Simulation summary

orthorhombic AgSr2Ge3 in Fmmm, #69, neutral silver monovacancy, Ag-rich by r2SCAN meta-GGA => unrelaxed formation energy 0.61 eV, change of net moment 0.0 μB
rhombohedral Ca3SbO6 in R-3, #148, neutral calcium monovacancy, Ca-rich by r2SCAN meta-GGA => unrelaxed formation energy 10.53 eV, change of net moment -4.2 μB
orthorhombic CoCrP in Pnma, #62, neutral phosphorus monovacancy, P-rich by r2SCAN meta-GGA => unrelaxed formation energy 3.95 eV, change of net moment 0.7 μB
BaZn5 in Cmcm, neutral Zn vacancy, site 8g at 0.19 0.77 0.25, Zn-rich by r2SCAN meta-GGA => unrelaxed formation energy 1.16 eV